Computed values

Task: estimate the VASP (LDA) result for Zn knocked out of GaN at −1.1% strain.
Answer: incident-electron energy threshold for knock-on damage 364 keV, Frenkel pair formation energy 8.56 eV, barrier for return to the original site 0.823 eV and defect-pair relaxation volume V_rel 11.6 Å^3